Computed values

When La3Ni8Ga [R3m] is calculated with r2SCAN, the energy above the convex hull is 77 meV/atom, the cohesive energy per atom is 4.59 eV atom⁻¹, the density of states at the Fermi level is 0.59 per eV per atom, the bare electronic specific heat coefficient γ is 16.8 mJ/(mol K²) and the crystallographic density D$_{x}$ is 8.60 g/cm3. We ran r2SCAN on La$_{2}$Rh$_{4}$Ga$_{3}$ [Cmce] and found that its energy above the convex hull is 16 meV/atom, its cohesive energy per atom is 5.11 eV atom⁻¹, its density of states at the Fermi level is 0.40 per eV per atom, its bare electronic specific heat coefficient γ is 8.46 mJ/(mol K²) and its crystallographic density D$_{x}$ is 9.13 g/cm3. When Y$_{4}$Rh$_{2}$Ag [R$\bar{3}$m] is calculated with r2SCAN, the energy above the convex hull is 52 meV/atom, the cohesive energy per atom is 4.91 eV atom⁻¹, the density of states at the Fermi level is 0.67 per eV per atom, the bare electronic specific heat coefficient γ is 11.06 mJ/(mol K²) and the crystallographic density D$_{x}$ is 6.75 g/cm3. We ran r2SCAN on Hf$_{2}$Pd$_{3}$CuAl$_{2}$ [P3m1] and found that its energy above the convex hull is 13 meV/atom, its cohesive energy per atom is 5.23 eV atom⁻¹, its density of states at the Fermi level is 0.35 per eV per atom, its bare electronic specific heat coefficient γ is 6.56 mJ/(mol K²), its crystallographic density D$_{x}$ is 10.03 g/cm3 and its formation enthalpy with spin-orbit coupling is -0.717 eV atom⁻¹. When Y2Ru3Pt [R-3m] is calculated with r2SCAN, the energy above the convex hull is 43 meV/atom, the cohesive energy per atom is 6.03 eV atom⁻¹, the density of states at the Fermi level is 0.52 per eV per atom, the bare electronic specific heat coefficient γ is 7.32 mJ/(mol K²), the crystallographic density D$_{x}$ is 10.48 g/cm3 and the formation enthalpy with spin-orbit coupling is -0.562 eV atom⁻¹. When Sc$_{3}$Co$_{2}$Sn$_{7}$ [Cmmm] is calculated with r2SCAN, the energy above the convex hull is 159 meV/atom, the cohesive energy per atom is 3.90 eV atom⁻¹, the density of states at the Fermi level is 0.57 per eV per atom, the bare electronic specific heat coefficient γ is 16.1 mJ/(mol K²), the crystallographic density D$_{x}$ is 6.91 g/cm3 and the formation enthalpy with spin-orbit coupling is -0.199 eV atom⁻¹. We ran r²SCAN+U on Ca$_{2}$Ni$_{9}$O$_{13}$ [C2/m] and found that its energy above the convex hull is 53 meV/atom, its density of states at the Fermi level is 0.34 per eV per atom, its bare electronic specific heat coefficient γ is 19.2 mJ/(mol K²) and its crystallographic density D$_{x}$ is 5.79 g/cm3. We ran r2SCAN on V$_{2}$MnRu$_{3}$ [P4/mmm] and found that its energy above the convex hull is 0.0 meV/atom, its cohesive energy per atom is 5.58 eV atom⁻¹, its density of states at the Fermi level is 0.35 per eV per atom, its bare electronic specific heat coefficient γ is 4.98 mJ/(mol K²) and its crystallographic density D$_{x}$ is 9.35 g/cm3. When B1 ErAs is calculated with r2SCAN, the energy above the convex hull is 0.0 meV/atom, the density of states at the Fermi level is 0.08 per eV per atom, the bare electronic specific heat coefficient γ is 0.38 mJ/(mol K²) and the crystallographic density D$_{x}$ is 8.48 g/cm3. When Ba2PdAg2 [C2/m] is calculated with r2SCAN, the energy above the convex hull is 32 meV/atom, the cohesive energy per atom is 3.16 eV atom⁻¹, the density of states at the Fermi level is 0.50 per eV per atom, the bare electronic specific heat coefficient γ is 5.90 mJ/(mol K²) and the crystallographic density D$_{x}$ is 6.37 g/cm3. We ran r2SCAN on ordered ScSb$_{0.8}$As$_{0.2}$ [I4/mmm] and found that its energy above the convex hull is 26 meV/atom, its cohesive energy per atom is 4.51 eV atom⁻¹, its density of states at the Fermi level is 0.14 per eV per atom, its bare electronic specific heat coefficient γ is 0.64 mJ/(mol K²), its crystallographic density D$_{x}$ is 5.34 g/cm3 and its formation enthalpy with spin-orbit coupling is -1.191 eV atom⁻¹. We ran r2SCAN on La$_{2}$Mg$_{3}$Ag$_{2}$ [C2/m] and found that its energy above the convex hull is 10 meV/atom, its cohesive energy per atom is 2.92 eV atom⁻¹, its density of states at the Fermi level is 0.64 per eV per atom, its bare electronic specific heat coefficient γ is 10.64 mJ/(mol K²) and its crystallographic density D$_{x}$ is 5.22 g/cm3.